First-principles data

crystal; symmetry; theory; saturation magnetic polarisation J_s [T]; spin polarization ratio at the Fermi level [%]
Sr2In; P-62m; r²SCAN; 0.060; -46
SrCa2Mg2; P21/m; r²SCAN; 0.005; 14